Computed values

r²SCAN+rVV10 run on amorphous Nb2O5-TiO2 (molar ratio 39.9:60.1) (remark: a learned potential made the glass) finished: Cahill minimum lattice thermal conductivity at room temperature = 0.94 W/m·K, high-temperature minimum thermal conductivity (Cahill model) = 1.1 W/m·K, speed of sound (longitudinal) = 5.14 km s⁻¹, transverse acoustic velocity = 2.77 km s⁻¹